With r²SCAN, we obtain for GaHfSc₂ [P4/mmm] a states at the Fermi level of 0.86 per eV per atom.
With r2SCAN+rVV10, we obtain for HgAgK₂AsSe(0001) surface [P3̄m1] a surface energy of 0.5 J/m2.
With r²SCAN, we obtain for LaIn2NC2 [P-3m1] an elastic constant C33 of 200.5 GPa, an elastic constant C44 of 26.80 GPa, a Poisson's ratio (Hill average) of 0.386, a longitudinal speed of sound in a polycrystal of 4.796 km/s, a transverse speed of sound in a polycrystal of 2.064 km/s and an elastic Debye temperature of 280.1 K.
With PET-OMat-S (machine-learned potential), we obtain for BiMgRb [P4/nmm] ((110) plane strained biaxially by -1.5%) a lowest optical phonon at the zone centre (negative if imaginary) of 48.60 cm⁻¹.
Calculations on C24H32N6O2S4 [P-1] with r2SCAN+rVV10 yield an electrons per atom (filled shells, C 2p) of 2.8, a band centre from the valence band top (filled shells, C 2p) of -5.24 eV, an electrons per atom (filled shells, H 1s) of 0.7, a band centre from the valence band top (filled shells, H 1s) of -5.89 eV, an electrons per atom (filled shells, O 2p) of 4.7 and a band centre from the valence band top (filled shells, O 2p) of -3.53 eV.
Calculations on RuWV₄ [Cmmm] with r²SCAN yield an interband ε2 (3 eV) of 25 and an interband ε2 (5 eV) of 13.
With LDA, we obtain for Au₂La₃ [I4/mmm] (remark: doubtful: it includes the strain energy of another functional's geometry) a formation energy of -0.6 eV/atom.
Calculations on phosphorus at the nitrogen position (site 2 of 3) in Zr₄Hf₃N₇ [R3] (substitution level 1/14) with r²SCAN (remark: doubtful) yield a substitution energy of 3.2 eV.
Calculations on Sn₂CuO₃ [P2₁] (treated as non-magnetic) with r2SCAN+rVV10 yield a density of 7.25 g/cm³, a cohesive energy of 4.67 eV/atom and a states at Fermi level of 0.071 per eV per atom.
With r2SCAN+rVV10, we obtain for C₁₆H₁₁AgF₂N₃O₂P [P1̄] an energy above hull of 346 meV/atom, a cohesive energy of 5.15 eV/atom and a density of 1.90 g/cm³.
With GGA-PBEsol, we obtain for Pb2Cu2CoO2S2 [I4/mmm] a theoretical band gap of 0.0 eV.
Calculations on SnZn₂Au₄Cu [R3̄m] with r²SCAN (remark: elastically unstable) yield a density of 13.2 g/cm³.